## Mg5NiO6 in C2/m
r2SCAN+U results
lattice vibrational entropy at 50 K: 2 J/(mol K)
lattice vibrational entropy at 100 K: 19 J/(mol K)
lattice vibrational entropy at 200 K: 92 J/(mol K)
lattice vibrational entropy at 298 K: 170 J/(mol K)
lattice vibrational entropy at 600 K: 348 J/(mol K)
lattice vibrational entropy at 1000 K: 493 J/(mol K)

## Cs3Ba2USe6 in C2/m
r2SCAN+rVV10 results
lattice vibrational entropy at 50 K: 116 J/(mol K)
lattice vibrational entropy at 100 K: 264 J/(mol K)
lattice vibrational entropy at 200 K: 452 J/(mol K)
lattice vibrational entropy at 298 K: 568 J/(mol K)
lattice vibrational entropy at 600 K: 775 J/(mol K)
lattice vibrational entropy at 1000 K: 928 J/(mol K)

## marcasite iron disulfide (FeS2) in Pnnm
DFT (r2SCAN) results
lattice vibrational entropy at 50 K: 0.9 J/(mol K)
lattice vibrational entropy at 100 K: 6.9 J/(mol K)
lattice vibrational entropy at 200 K: 30.0 J/(mol K)
lattice vibrational entropy at 298 K: 52.2 J/(mol K)
lattice vibrational entropy at 600 K: 98.7 J/(mol K)
lattice vibrational entropy at 1000 K: 135.9 J/(mol K)
lab value: standard entropy = 53.89 J/(mol K) (marcasite, 298.15 K)

## SrZnOS in Cmc21
DFT (r2SCAN) results
lattice vibrational entropy at 50 K: 10.8 J/(mol K)
lattice vibrational entropy at 100 K: 36.0 J/(mol K)
lattice vibrational entropy at 200 K: 81.2 J/(mol K)
lattice vibrational entropy at 298 K: 114.4 J/(mol K)
lattice vibrational entropy at 600 K: 179.6 J/(mol K)
lattice vibrational entropy at 1000 K: 229.6 J/(mol K)

## RbNa2NbO4 in I-42m
DFT (r2SCAN) results
lattice vibrational entropy at 50 K: 21.6 J/(mol K)
lattice vibrational entropy at 100 K: 68.0 J/(mol K)
lattice vibrational entropy at 200 K: 149.6 J/(mol K)
lattice vibrational entropy at 298 K: 211.2 J/(mol K)
lattice vibrational entropy at 600 K: 335.2 J/(mol K)
lattice vibrational entropy at 1000 K: 433.6 J/(mol K)

## La2Pt2O5 in P42/m
DFT (r2SCAN) results
lattice vibrational entropy at 50 K: 18.9 J/(mol K)
lattice vibrational entropy at 100 K: 62.1 J/(mol K)
lattice vibrational entropy at 200 K: 144.0 J/(mol K)
lattice vibrational entropy at 298 K: 210.6 J/(mol K)
lattice vibrational entropy at 600 K: 350.1 J/(mol K)
lattice vibrational entropy at 1000 K: 460.8 J/(mol K)

## CoAuF6 in P-1
r2SCAN+U+rVV10 results
lattice vibrational entropy at 50 K: 22.4 J/(mol K)
lattice vibrational entropy at 100 K: 65.6 J/(mol K)
lattice vibrational entropy at 200 K: 144.8 J/(mol K)
lattice vibrational entropy at 298 K: 205.6 J/(mol K)
lattice vibrational entropy at 600 K: 330.4 J/(mol K)
lattice vibrational entropy at 1000 K: 428.8 J/(mol K)

## Ba2HfO4 in I4/mmm
DFT (r2SCAN) results
lattice vibrational entropy at 50 K: 20.3 J/(mol K)
lattice vibrational entropy at 100 K: 64.4 J/(mol K)
lattice vibrational entropy at 200 K: 140.7 J/(mol K)
lattice vibrational entropy at 298 K: 196.7 J/(mol K)
lattice vibrational entropy at 600 K: 308.7 J/(mol K)
lattice vibrational entropy at 1000 K: 395.5 J/(mol K)

## SrBi2Al2O7 in R32
DFT (r2SCAN) results
lattice vibrational entropy at 50 K: 38 J/(mol K)
lattice vibrational entropy at 100 K: 98 J/(mol K)
lattice vibrational entropy at 200 K: 200 J/(mol K)
lattice vibrational entropy at 298 K: 282 J/(mol K)
lattice vibrational entropy at 600 K: 458 J/(mol K)
lattice vibrational entropy at 1000 K: 604 J/(mol K)

## KNaNbOF5 in P4/nmm
DFT (r2SCAN) results
lattice vibrational entropy at 50 K: 30.6 J/(mol K)
lattice vibrational entropy at 100 K: 87.3 J/(mol K)
lattice vibrational entropy at 200 K: 184.5 J/(mol K)
lattice vibrational entropy at 298 K: 255.6 J/(mol K)
lattice vibrational entropy at 600 K: 398.7 J/(mol K)
lattice vibrational entropy at 1000 K: 509.4 J/(mol K)

## LuOI in P4/nmm
r2SCAN+rVV10 results
lattice vibrational entropy at 50 K: 16.5 J/(mol K)
lattice vibrational entropy at 100 K: 41.1 J/(mol K)
lattice vibrational entropy at 200 K: 76.2 J/(mol K)
lattice vibrational entropy at 298 K: 101.1 J/(mol K)
lattice vibrational entropy at 600 K: 149.4 J/(mol K)
lattice vibrational entropy at 1000 K: 186.9 J/(mol K)

## BaAuSn3 in I4mm
DFT (r2SCAN) results
lattice vibrational entropy at 50 K: 50.0 J/(mol K)
lattice vibrational entropy at 100 K: 113.5 J/(mol K)
lattice vibrational entropy at 200 K: 192.5 J/(mol K)
lattice vibrational entropy at 298 K: 241.0 J/(mol K)
lattice vibrational entropy at 600 K: 327.5 J/(mol K)
lattice vibrational entropy at 1000 K: 391.0 J/(mol K)

## Cs5GeAs3 in Pnma
r2SCAN+rVV10 results
lattice vibrational entropy at 50 K: 117.9 J/(mol K)
lattice vibrational entropy at 100 K: 236.7 J/(mol K)
lattice vibrational entropy at 200 K: 378.0 J/(mol K)
lattice vibrational entropy at 298 K: 464.4 J/(mol K)
lattice vibrational entropy at 600 K: 620.1 J/(mol K)
lattice vibrational entropy at 1000 K: 734.4 J/(mol K)

## Co2GeO4 in R-3m
r2SCAN+U results
lattice vibrational entropy at 50 K: 4.2 J/(mol K)
lattice vibrational entropy at 100 K: 24.5 J/(mol K)
lattice vibrational entropy at 200 K: 76.3 J/(mol K)
lattice vibrational entropy at 298 K: 123.9 J/(mol K)
lattice vibrational entropy at 600 K: 228.2 J/(mol K)
lattice vibrational entropy at 1000 K: 312.9 J/(mol K)

## Bi3InSe6 in R3m
r2SCAN+rVV10 results
lattice vibrational entropy at 50 K: 81 J/(mol K)
lattice vibrational entropy at 100 K: 196 J/(mol K)
lattice vibrational entropy at 200 K: 349 J/(mol K)
lattice vibrational entropy at 298 K: 445 J/(mol K)
lattice vibrational entropy at 600 K: 617 J/(mol K)
lattice vibrational entropy at 1000 K: 744 J/(mol K)

## AlTa3(PO4)6 in R3
DFT (r2SCAN) results
lattice vibrational entropy at 50 K: 44 J/(mol K)
lattice vibrational entropy at 100 K: 139 J/(mol K)
lattice vibrational entropy at 200 K: 354 J/(mol K)
lattice vibrational entropy at 298 K: 541 J/(mol K)
lattice vibrational entropy at 600 K: 986 J/(mol K)
lattice vibrational entropy at 1000 K: 1377 J/(mol K)

## barium vanadium sulfide (BaVS3) in Cc
DFT (r2SCAN) results
lattice vibrational entropy at 50 K: 22.5 J/(mol K)
lattice vibrational entropy at 100 K: 59.5 J/(mol K)
lattice vibrational entropy at 200 K: 119.5 J/(mol K)
lattice vibrational entropy at 298 K: 162.5 J/(mol K)
lattice vibrational entropy at 600 K: 245.0 J/(mol K)
lattice vibrational entropy at 1000 K: 308.0 J/(mol K)

## MgMnP4O12 in C2/c
r2SCAN+U results
lattice vibrational entropy at 50 K: 18 J/(mol K)
lattice vibrational entropy at 100 K: 67 J/(mol K)
lattice vibrational entropy at 200 K: 180 J/(mol K)
lattice vibrational entropy at 298 K: 279 J/(mol K)
lattice vibrational entropy at 600 K: 515 J/(mol K)
lattice vibrational entropy at 1000 K: 720 J/(mol K)

## Pr(SO4)(OH) in P21/c
DFT (r2SCAN) results
lattice vibrational entropy at 50 K: 11.2 J/(mol K)
lattice vibrational entropy at 100 K: 39.2 J/(mol K)
lattice vibrational entropy at 200 K: 92.8 J/(mol K)
lattice vibrational entropy at 298 K: 137.6 J/(mol K)
lattice vibrational entropy at 600 K: 240.0 J/(mol K)
lattice vibrational entropy at 1000 K: 328.8 J/(mol K)

## MnF4 in P21/c
r2SCAN+U+rVV10 results
lattice vibrational entropy at 50 K: 8.5 J/(mol K)
lattice vibrational entropy at 100 K: 28.0 J/(mol K)
lattice vibrational entropy at 200 K: 69.5 J/(mol K)
lattice vibrational entropy at 298 K: 104.0 J/(mol K)
lattice vibrational entropy at 600 K: 179.0 J/(mol K)
lattice vibrational entropy at 1000 K: 240.0 J/(mol K)

## BaNiNpS3 in Cmcm
DFT (r2SCAN) results
lattice vibrational entropy at 50 K: 25.2 J/(mol K)
lattice vibrational entropy at 100 K: 72.6 J/(mol K)
lattice vibrational entropy at 200 K: 150.6 J/(mol K)
lattice vibrational entropy at 298 K: 204.6 J/(mol K)
lattice vibrational entropy at 600 K: 305.4 J/(mol K)
lattice vibrational entropy at 1000 K: 381.0 J/(mol K)

## BaPdSn3 in I4mm
DFT (r2SCAN) results
lattice vibrational entropy at 50 K: 38.0 J/(mol K)
lattice vibrational entropy at 100 K: 97.5 J/(mol K)
lattice vibrational entropy at 200 K: 175.0 J/(mol K)
lattice vibrational entropy at 298 K: 223.5 J/(mol K)
lattice vibrational entropy at 600 K: 309.5 J/(mol K)
lattice vibrational entropy at 1000 K: 373.0 J/(mol K)

## olivine-type CaMnGeO4
r2SCAN+U results
lattice vibrational entropy at 50 K: 7.7 J/(mol K)
lattice vibrational entropy at 100 K: 33.6 J/(mol K)
lattice vibrational entropy at 200 K: 91.7 J/(mol K)
lattice vibrational entropy at 298 K: 140.7 J/(mol K)
lattice vibrational entropy at 600 K: 246.4 J/(mol K)
lattice vibrational entropy at 1000 K: 331.8 J/(mol K)

## SrCaAgBi in F-43m
r2SCAN+rVV10 results
lattice vibrational entropy at 50 K: 43.6 J/(mol K)
lattice vibrational entropy at 100 K: 94.8 J/(mol K)
lattice vibrational entropy at 200 K: 158.4 J/(mol K)
lattice vibrational entropy at 298 K: 197.2 J/(mol K)
lattice vibrational entropy at 600 K: 266.0 J/(mol K)
lattice vibrational entropy at 1000 K: 316.8 J/(mol K)

## WMoTe3Se in P3m1
r2SCAN+rVV10 results
lattice vibrational entropy at 50 K: 22.8 J/(mol K)
lattice vibrational entropy at 100 K: 71.4 J/(mol K)
lattice vibrational entropy at 200 K: 152.4 J/(mol K)
lattice vibrational entropy at 298 K: 207.0 J/(mol K)
lattice vibrational entropy at 600 K: 308.4 J/(mol K)
lattice vibrational entropy at 1000 K: 384.0 J/(mol K)

## MoC4O4F6 in P-1
r2SCAN+U+rVV10 results
lattice vibrational entropy at 50 K: 44 J/(mol K)
lattice vibrational entropy at 100 K: 104 J/(mol K)
lattice vibrational entropy at 200 K: 204 J/(mol K)
lattice vibrational entropy at 298 K: 284 J/(mol K)
lattice vibrational entropy at 600 K: 471 J/(mol K)
lattice vibrational entropy at 1000 K: 638 J/(mol K)

## Ca4Al6O12Te in I-43m
DFT (r2SCAN) results
lattice vibrational entropy at 50 K: 44 J/(mol K)
lattice vibrational entropy at 100 K: 129 J/(mol K)
lattice vibrational entropy at 200 K: 299 J/(mol K)
lattice vibrational entropy at 298 K: 444 J/(mol K)
lattice vibrational entropy at 600 K: 770 J/(mol K)
lattice vibrational entropy at 1000 K: 1044 J/(mol K)

## Sr3MgPtO6 in R-3c
DFT (r2SCAN) results
lattice vibrational entropy at 50 K: 14 J/(mol K)
lattice vibrational entropy at 100 K: 60 J/(mol K)
lattice vibrational entropy at 200 K: 162 J/(mol K)
lattice vibrational entropy at 298 K: 243 J/(mol K)
lattice vibrational entropy at 600 K: 415 J/(mol K)
lattice vibrational entropy at 1000 K: 550 J/(mol K)

## Li2Ca2Si2O7 in P6122
DFT (r2SCAN) results
lattice vibrational entropy at 50 K: 9 J/(mol K)
lattice vibrational entropy at 100 K: 43 J/(mol K)
lattice vibrational entropy at 200 K: 127 J/(mol K)
lattice vibrational entropy at 298 K: 207 J/(mol K)
lattice vibrational entropy at 600 K: 387 J/(mol K)
lattice vibrational entropy at 1000 K: 541 J/(mol K)

## majindeite (Mg2Mo3O8)
r2SCAN+U results
lattice vibrational entropy at 50 K: 6 J/(mol K)
lattice vibrational entropy at 100 K: 31 J/(mol K)
lattice vibrational entropy at 200 K: 109 J/(mol K)
lattice vibrational entropy at 298 K: 190 J/(mol K)
lattice vibrational entropy at 600 K: 377 J/(mol K)
lattice vibrational entropy at 1000 K: 533 J/(mol K)

## Ag2ScInS4 in I-4
DFT (r2SCAN) results
lattice vibrational entropy at 50 K: 60.8 J/(mol K)
lattice vibrational entropy at 100 K: 126.4 J/(mol K)
lattice vibrational entropy at 200 K: 227.2 J/(mol K)
lattice vibrational entropy at 298 K: 297.6 J/(mol K)
lattice vibrational entropy at 600 K: 431.2 J/(mol K)
lattice vibrational entropy at 1000 K: 532.0 J/(mol K)

## CuZn2GaTe4 in I-42m
r2SCAN+rVV10 results
lattice vibrational entropy at 50 K: 51.2 J/(mol K)
lattice vibrational entropy at 100 K: 130.4 J/(mol K)
lattice vibrational entropy at 200 K: 246.4 J/(mol K)
lattice vibrational entropy at 298 K: 320.8 J/(mol K)
lattice vibrational entropy at 600 K: 457.6 J/(mol K)
lattice vibrational entropy at 1000 K: 559.2 J/(mol K)